Computed values

formula	space group	method	result
TaZrSe4	P-3m1	PBE+D3(BJ)	unit cell volume (12 atoms) 273.0 Å³
BaZrAl4Ge4	P2/m	MACE-MPA-0 (machine-learned potential)	unit cell volume (10 atoms) 220.0 Å³
Bi3SbSe3Te3	R3m	GFN1-xTB (tight binding)	unit cell volume (hexagonal axes, Z = 3) 831.9 Å³
LiMgF3	P2_1/c	GGA-PBEsol	unit cell volume 404.8 Å³; number of atoms in the cell 40
KLaSTe	R3m	r²SCAN	conventional cell volume (hexagonal axes) 406.4 Å³; number of atoms in the cell 12
TiRu2RhAl2	P4mm	r²SCAN	conventional cell volume 82.19 Å³; number of formula units Z 1
Ba5Mg19Si12	P-62m	r²SCAN	cell volume V 833.4 Å³; number of formula units Z 1
CaAs2O6	C2/m	optB86b-vdW	cell volume (Z = 2) 260.4 Å³
gallium(III) arsenide (GaAs)	-	PBEsol+D3	unit cell volume 181.1 Å³; number of atoms in the cell 8; volume per atom 22.63 Å³
Al4Sb3As	P-43m	GGA-PBE	volume of the unit cell 227.9 Å³; number of atoms in the cell 8
Zr15WN16	Im-3m	r²SCAN	unit-cell volume 762.2 Å³; number of formula units Z 2; volume per atom 11.91 Å³
LiAlGe	F-43m	PET-OMAD-S (machine-learned potential)	unit cell volume 211.3 Å³; number of formula units Z 4
Mg2Ni6BH	Fm-3m	GGA-PBEsol	volume of the conventional unit cell (40 atoms) 410.4 Å³
Zr6RuSi2	P-62m	r²SCAN+SOC	cell volume V (9 atoms) 177.3 Å³; volume per atom 19.70 Å³
Np2N2Se	P-3m1	r²SCAN	conventional cell volume 89.10 Å³; number of atoms in the cell 5
KNa(OH)2	I4/mcm	r²SCAN	cell volume V 283.4 Å³; number of formula units Z 4
LaGaWO6	Pmmn	r²SCAN	unit-cell volume (Z = 4) 459.0 Å³
Sc6AlFeO2	Fm-3m	r²SCAN	unit cell volume 666.4 Å³; number of formula units Z 4
Ba2IrO4	I4/mmm	MACE-MPA-0 (machine-learned potential)	unit cell volume (Z = 2) 223.6 Å³
ScB7N8	Cm	PBE+D3(BJ)	volume of the conventional unit cell 301.1 Å³; number of formula units Z 2
Ni2Ru	C2/m	r²SCAN	cell volume 139.3 Å³; number of formula units Z 4
W2Mo3	I4/mmm	GGA-PBEsol	volume of the unit cell 154.6 Å³; number of atoms in the cell 10
V3PtB3	Cmcm	GGA-PBE	unit cell volume (28 atoms) 287.6 Å³
ZrRu2O6	P4_2/mnm	r²SCAN	unit-cell volume (Z = 2) 204.7 Å³; volume per atom 11.37 Å³
zirconium titanate (ZrTiO4)	P2/c	rigid-ion Morse (force field)	unit cell volume (12 atoms) 154.1 Å³
AgAlGeSe4	I-4	r²SCAN+rVV10	unit cell volume 347.5 Å³; number of atoms in the cell 14
CsI(IO3)	P-1	r²SCAN+rVV10	conventional cell volume (Z = 2) 312.2 Å³
NaMgP	P6_3mc	r²SCAN	unit-cell volume (6 atoms) 148.6 Å³
Mg4NiRh	P4/mmm	r²SCAN	cell volume V (Z = 1) 100.4 Å³
W2CoRh	Pmm2	PET-OMat-S (machine-learned potential)	cell volume (Z = 1) 56.51 Å³
Nb3MoGa2C2	P3m1	r²SCAN	cell volume (8 atoms) 113.0 Å³
ZnCo2Te4	Fd-3m	PET-OMat-S (machine-learned potential)	unit-cell volume 1326 Å³; number of atoms in the cell 56